When GeO$_{3}$Zn ilmenite is calculated with r2SCAN, the specific heat c$_{v}$ at 298 K is 0.493 J g⁻¹ K⁻¹.

We ran r2SCAN on MgZn2CrN4 (Pmn21) and found that its specific heat c$_{v}$ at 298 K is 0.547 J g⁻¹ K⁻¹.

When ZnB2O4 (C2/c) is calculated with r2SCAN, the specific heat c$_{v}$ at 298 K is 0.633 J g⁻¹ K⁻¹.

We ran r2SCAN on HoO$_{3}$Sc (Pnma) and found that its specific heat c$_{v}$ at 298 K is 0.380 J g⁻¹ K⁻¹.

We ran r2SCAN+rVV10 on La$_{2}$Se$_{3}$ (Pnma) and found that its specific heat c$_{v}$ at 298 K is 0.235 J g⁻¹ K⁻¹.

When GaCr(BO3)2 (R-3) is calculated with r2SCAN+U, the specific heat c$_{v}$ at 298 K is 0.619 J g⁻¹ K⁻¹.

We ran r2SCAN+rVV10 on Ba$_{2}$MgP$_{2}$ (Cmc2$_{1}$) and found that its specific heat c$_{v}$ at 298 K is 0.325 J g⁻¹ K⁻¹.

When ZnBeS2 (P3m1) is calculated with r2SCAN, the specific heat c$_{v}$ at 298 K is 0.597 J g⁻¹ K⁻¹.